First-principles data

| crystal | space group | system | functional | result |
|---|---|---|---|---|
| BaRh2B2 | I4/mmm | neutral B interstitial, 25-atom cell | HSE06 hybrid DFT | density of states within about 0.4 eV of the Fermi level 0.257 states/eV per atom |
| Al$_3$P$_2$As | C2/c | - | DFT (PBEsol) | density of states within about 0.4 eV of the Fermi level 0.338 states/eV per atom; energy relative to the Immm order 0.987 meV/atom |
| MoCo$_3$ | Pm$\bar{3}$m | - | DFT (PBEsol) | density of states within about 0.4 eV of the Fermi level 0.958 states/eV per atom; spin polarisation near the Fermi level -1.18 %; highest zone-centre vibration of the computed cell 282.4 cm⁻¹; largest spin moment on one atom 0.188 μB |
| RuBiAs | P2$_1$/c | - | DFT-LDA | density of states within about 0.4 eV of the Fermi level 0.653 states/eV per atom |
| Nb$_4$VCrC$_2$N$_4$ | Cm | - | r2SCAN meta-GGA | density of states within about 0.4 eV of the Fermi level 0.372 states/eV per atom; highest zone-centre vibration of the computed cell 683.9 cm⁻¹; energy of mixing from Nb2VCN2 and Nb2CrCN2 in the Amm2 structure -9.476 meV/atom |
| Y$_8$CTe$_4$Se$_3$ | R$\bar{3}$m | neutral Y-site vacancy (13-fold site), 32-site supercell | DFT (PBEsol) | density of states within about 0.4 eV of the Fermi level 0.329 states/eV per atom |
| CaCu$_2$O$_3$ | Pmmn | substitutional K impurity at the Ca site, 1 of 8 replaced | DFT-LDA | density of states within about 0.4 eV of the Fermi level 0.271 states/eV per atom |
| Ru$_3$Ir | P6$_3$/mmc | - | OFR2 | density of states within about 0.4 eV of the Fermi level 0.861 states/eV per atom |